Simulation summary

Formula; Space group; Theory; Result; experimental value
CsGaZrBr6 (cesium gallium zirconium bromide); P-31c; hybrid DFT (HSE06); "calculated minimum direct energy gap 2.89 eV; bandgap calculated with spin–orbit coupling (SOC) 2.79 eV"; -
ZnBeGeSiN4; Pc; hybrid DFT (HSE06); "calculated minimum direct energy gap 5.02 eV; density ρ 4.92 g/cm3"; -
Na2Hf(OH)6; R-3; hybrid DFT (HSE06); "calculated minimum direct energy gap 6.56 eV; bandgap calculated with spin–orbit coupling (SOC) 6.53 eV; calculated direct band gap with SOC 6.53 eV"; -
TlAgSrF6 (thallium silver strontium fluoride); P4_2nm; hybrid DFT (HSE06); "calculated minimum direct energy gap 2.93 eV; bandgap calculated with spin–orbit coupling (SOC) 2.74 eV; calculated direct band gap with SOC 2.87 eV"; -
Sr-Ca-Pb compound SrCaPb; Pnma; hybrid DFT (HSE06); calculated minimum direct energy gap 0.64 eV; -
TlSbBr4; C2/c; hybrid DFT (HSE06); "calculated minimum direct energy gap 2.96 eV; bandgap calculated with spin–orbit coupling (SOC) 2.83 eV; calculated direct band gap with SOC 2.85 eV"; -
CsLi2CeCl6; R-3; hybrid DFT (HSE06); calculated minimum direct energy gap 4.85 eV; -
K3SbS3; P2_13; hybrid DFT (HSE06); "calculated minimum direct energy gap 3.65 eV; bandgap calculated with spin–orbit coupling (SOC) 3.51 eV; calculated direct band gap with SOC 3.59 eV"; -
příbramite (CuSbSe2); Pnma; hybrid DFT (HSE06); "calculated minimum direct energy gap 1.30 eV; bandgap calculated with spin–orbit coupling (SOC) 1.16 eV; calculated direct band gap with SOC 1.21 eV"; optical gap 1.05 eV (orthorhombic, single crystal, solvothermally grown)
Tl3Sr2PaO6 (thallium strontium protactinium oxide); C2/m; hybrid DFT (HSE06); "calculated minimum direct energy gap 2.95 eV; bandgap calculated with spin–orbit coupling (SOC) 2.69 eV; calculated direct band gap with SOC 2.77 eV"; -
InSb3Se6; P2_1/m; hybrid DFT (HSE06); "calculated minimum direct energy gap 0.75 eV; bandgap calculated with spin–orbit coupling (SOC) 0.63 eV"; -
Rb2PtUO6 (rubidium platinum uranium oxide); Fm-3m; hybrid DFT (HSE06); "calculated minimum direct energy gap 2.79 eV; bandgap calculated with spin–orbit coupling (SOC) 2.54 eV; calculated direct band gap with SOC 2.54 eV"; -